At the HSE06+SOC level, holes in stannous tungstate in P2$_{1}$/c shows a S (600 K, doping 1e+18 cm⁻³) of 723 uV/K, a S (600 K, doping 1e+19 cm⁻³) of 525 uV/K, a S (600 K, doping 1e+20 cm⁻³) of 326 uV/K and a S (600 K, doping 1e+21 cm⁻³) of 132 uV/K.